At the r2SCAN+rVV10 and r2SCAN level, H14SiC4N2F6 [P-1] shows a frequency of the most intense IR-active phonon of 3329 cm⁻¹, an intensity of the strongest infrared line of 1600 km/mol, a ΣI_IR of 7382 km/mol and an ωLO,max of 3449 cm⁻¹.
At the DFT-r2SCAN level, Zn2KRb2F7 [I4/mmm] shows a computed Eg^dir of 6.30 eV.
According to HSE06 + SOC, hole carriers in skutterudite cobalt triarsenide has a 600 K Seebeck coefficient when doped to 1e+18 carriers per cubic centimeter of 314 μV/K, a 600 K Seebeck coefficient when doped to 1e+19 carriers per cubic centimeter of 150 μV/K and a 600 K Seebeck coefficient when doped to 1e+20 carriers per cubic centimeter of 50 μV/K.
At the DFT-r2SCAN level, Mg3Pd4Cu [R-3m] shows an ε2^inter(3 eV) of 7.2 and an ε2^inter(5 eV) of 4.8.
At the r2SCAN+rVV10 level, F-43m SiC(110) on Pnma YScO3(100) shows an ideal work of separation of 2.97 J/m², a minimum interfacial distance of 1.69 angstrom and an interface dipole (ID) of 2.54 eV.
According to r2SCAN+rVV10, TiSe2(0001) deposited on Ti(0001) has an ideal work of separation of 2.55 J/m², a minimum interfacial distance of 2.48 angstrom and a contact potential across the interface of 0.802 eV.
According to DFT-r2SCAN, Rh4La2GeAs3 [P-4m2] has a magnetic moment of 0.1 μB per atom.
At the r2SCAN+rVV10 shifted to the HSE06 gap level, CuBiP2Se6 [P-31c] shows a n∞ of 3.13, an optical permittivity ε_opt of 9.81, an index of refraction n for 589 nm light of 4.03, a birefringence in the long-wavelength limit of 0.570, a Δn at 589 nm of 0.941 and a photon energy hν at the 1 per micron onset of direct absorption of 1.80 eV.
At the r2SCAN + SOC level, IrPTe [Pbca] (remark: The undoped crystal's own electrons and holes change the coefficient by 10 μV/K or more up to 10¹⁸ per cm³ at 900 K, and the second set's often at heavier doping and lower temperature too. Those values hang on the gap, and on giving electrons and holes the same relaxation time. r2SCAN usually makes a gap too narrow. HSE06 gives these bands a gap of 1.54 eV) shows an intrinsic a-axis thermopower at 600 K of 100 μV/K, a Seebeck coefficient along b at zero doping and T = 600 K of -159 μV/K, a Seebeck coefficient along b at zero doping and T = 900 K of -107 μV/K, an intrinsic Scc(600 K) of -137 μV/K and an intrinsic Scc(900 K) of -87 μV/K.
According to r2SCAN with HSE06 band edges, interstitial H in Pb5O4(SO4) [P21/c] (in the growth that favours it most) (remark: further charges may be stable) has a defect formation energy at the valence band maximum (q = +1) of -1.49 eV and a defect formation energy at the valence band maximum (q = -1) of 4.13 eV.
According to DFT-r2SCAN, Cu2Mg2Ba3P4 [P-3m1] (for T = 300 K) has a cubic anharmonic force as a percentage of the harmonic force at classical thermal displacements of 20, a percentage contribution of four-phonon processes to the scattering of heat-carrying phonons of 8 and a coherences' conductivity κC as a percentage of total lattice thermal conductivity of 5.
According to r2SCAN with HSE06 band edges, interstitial Ca in Ca3(BO3)2 (calcium orthoborate) [R-3c] (remark: further charges may be stable) has a (0/+2) defect level above the top of the valence band of 5.02 eV and a (0/+2) defect level below the bottom of the conduction band of 1.73 eV.
At the DFT-r2SCAN level, Mg9Si5 [R-3c] shows a heat of formation of -0.1 eV/atom.
According to DFT-r2SCAN, ZrGeO4 (zirconium germanate) [I-4m2] has a C33 of 271.6 GPa, a C44 of 43.70 GPa, a Poisson's ratio from the Hill-averaged bulk and shear moduli of 0.359, a vL (polycrystal) of 7.253 km s⁻¹, a speed of sound (shear waves, polycrystal) of 3.406 km s⁻¹ and a ΘD (elastic) of 493.1 K.
At the DFT-r2SCAN level, RhSmBa3O6 [R-3c] shows an average volume per atom of 16 Å^3/atom.
At the r2SCAN+rVV10 level, AgRbPS3 [C2/m] shows an electron DOS mass mde of 0.89 m_e, a conduction band effective density of states Nc at 300 K of 2.1e+19 cm^-3, an energy difference between the first and second conduction bands of 0.89 eV, a mh* of 1.3 m_e, a mh* (DOS) of 2.2 m_e and an effective density of states for holes at T = 300 K of 8.2e+19 cm^-3.
According to r2SCAN+U, beta-manganese dioxide [P42/mnm] has a magnetic moment of 0.0 μB per atom.
At the r2SCAN+U level, PuTiO5 [C2/m] shows a formation energy relative to the convex hull of 147 meV per atom and a mass density of 6.85 g cm⁻³.
At the DFT-r2SCAN level, Mo4Sr5Ba7N16 [P21] shows a mean atoms-in-molecules (AIM) charge on Ba of 1.42 e, a mean atoms-in-molecules (AIM) charge on Sr of 1.50 e, a mean atoms-in-molecules (AIM) charge on Mo of 2.06 e and a mean atoms-in-molecules (AIM) charge on N of -1.60 e.
According to r2SCAN with HSE06 band edges, a P dopant on a N site in AlN (aluminum nitride) [Fm-3m] (Δμ at the growth limit of lowest defect ΔHf) has a formation energy (EF = Eg/2) of 5.63 eV.
At the r2SCAN+D3(BJ) level, TaRb2CsPo4 [I-42m] shows a lowest ω_opt(Γ) (< 0 if imaginary) of 27.22 cm⁻¹, a mean electronic dielectric constant ε∞ of 5.168 and a long-wavelength refractive index n∞ averaged over polarisation directions of 2.273.
According to DFT-r2SCAN, rutile tin dioxide (uniaxial strain ε = +0.8% along [110]) has a computed minimum vertical band gap of 1.723 eV. In experiments on SnO2 (P42/mnm), the band gap is 3.7 eV (n-type).
At the r2SCAN+rVV10 level, PaAcSr2P4 [P2/m] shows a formation energy relative to the convex hull of 42 meV per atom, a cohesive energy (E_coh) of 5.07 eV/atom, a mass density of 5.64 g cm⁻³ and a formation energy per atom including spin-orbit coupling of -1.487 eV/atom.
According to DFT-HSE06, I on Te's site in YCuTe2 [P3m1] (site 1b at 1/3 2/3 0.75) has a (0/+1) defect level above the top of the valence band of 1.10 eV and a (0/+1) defect level below the bottom of the conduction band of 0.03 eV.